r2SCAN+SOC run on Ca3Ga4O9 (Cmm2), electron carriers finished: 300 K Seebeck coefficient when doped to 1e+18 carriers per cubic centimeter = -369 μV K⁻¹, 300 K Seebeck coefficient when doped to 1e+19 carriers per cubic centimeter = -182 μV K⁻¹, 300 K Seebeck coefficient when doped to 1e+20 carriers per cubic centimeter = -54 μV K⁻¹
HSE06+SOC run on BaGeB2Se6 (P1), mobile holes (h⁺) finished: 300 K Seebeck coefficient when doped to 1e+18 carriers per cubic centimeter = 525 μV K⁻¹, 300 K Seebeck coefficient when doped to 1e+19 carriers per cubic centimeter = 333 μV K⁻¹, 300 K Seebeck coefficient when doped to 1e+20 carriers per cubic centimeter = 176 μV K⁻¹, 300 K Seebeck coefficient when doped to 1e+21 carriers per cubic centimeter = 82 μV K⁻¹
r2SCAN+SOC run on antiperovskite Sc3TlC, mobile holes (h⁺) (remark: The undoped crystal's own electrons and holes change the coefficient by 10 μV/K or more up to 10²⁰ per cm³ at 300 K, up to 10²⁰ at 600 K and up to 10²¹ at 900 K, and the second set's often at heavier doping and lower temperature too. Those values, of which some even have their sign reversed, hang on the overlap, and on giving electrons and holes the same relaxation time. r2SCAN can close a real gap. HSE06 gives these bands no gap) finished: 300 K Seebeck coefficient when doped to 1e+18 carriers per cubic centimeter = -32 μV K⁻¹, 300 K Seebeck coefficient when doped to 1e+19 carriers per cubic centimeter = -24 μV K⁻¹, 300 K Seebeck coefficient when doped to 1e+20 carriers per cubic centimeter = 59 μV K⁻¹, 300 K Seebeck coefficient when doped to 1e+21 carriers per cubic centimeter = 61 μV K⁻¹
r2SCAN+SOC run on YZnInSe3 (Cmcm), electron carriers finished: 300 K Seebeck coefficient when doped to 1e+18 carriers per cubic centimeter = -637 μV K⁻¹, 300 K Seebeck coefficient when doped to 1e+19 carriers per cubic centimeter = -440 μV K⁻¹, 300 K Seebeck coefficient when doped to 1e+20 carriers per cubic centimeter = -250 μV K⁻¹, 300 K Seebeck coefficient when doped to 1e+21 carriers per cubic centimeter = -94 μV K⁻¹
r2SCAN+SOC run on CaFe2O4-type strontium yttrium oxide, electron carriers finished: 300 K Seebeck coefficient when doped to 1e+18 carriers per cubic centimeter = -473 μV K⁻¹, 300 K Seebeck coefficient when doped to 1e+19 carriers per cubic centimeter = -278 μV K⁻¹, 300 K Seebeck coefficient when doped to 1e+20 carriers per cubic centimeter = -111 μV K⁻¹, 300 K Seebeck coefficient when doped to 1e+21 carriers per cubic centimeter = -26 μV K⁻¹
HSE06+SOC run on Ag3(SO4)F (P-43m), electron carriers finished: 300 K Seebeck coefficient when doped to 1e+18 carriers per cubic centimeter = -390 μV K⁻¹, 300 K Seebeck coefficient when doped to 1e+19 carriers per cubic centimeter = -200 μV K⁻¹, 300 K Seebeck coefficient when doped to 1e+20 carriers per cubic centimeter = -61 μV K⁻¹
HSE06+SOC run on diopside (calcium magnesium metasilicate) (C2/c), electron carriers finished: 300 K Seebeck coefficient when doped to 1e+18 carriers per cubic centimeter = -389 μV K⁻¹, 300 K Seebeck coefficient when doped to 1e+19 carriers per cubic centimeter = -199 μV K⁻¹, 300 K Seebeck coefficient when doped to 1e+20 carriers per cubic centimeter = -62 μV K⁻¹
HSE06+SOC run on petedunnite (CaZnSi2O6) (C2/c), electron carriers finished: 300 K Seebeck coefficient when doped to 1e+18 carriers per cubic centimeter = -380 μV K⁻¹, 300 K Seebeck coefficient when doped to 1e+19 carriers per cubic centimeter = -192 μV K⁻¹, 300 K Seebeck coefficient when doped to 1e+20 carriers per cubic centimeter = -57 μV K⁻¹